Simulation summary

With r²SCAN, we obtain for YbNiIn₄ (Cmcm) an Yb 5d orbital occupancy per atom of 1.9, a mean energy of the filled ytterbium 5d states measured from the Fermi level of -3.19 eV, an Yb 4f orbital occupancy per atom of 13.8, a mean energy of the filled ytterbium 4f states measured from the Fermi level of -0.36 eV, a Ni 3d orbital occupancy per atom of 8.9 and a mean energy of the filled nickel 3d states measured from the Fermi level of -1.80 eV.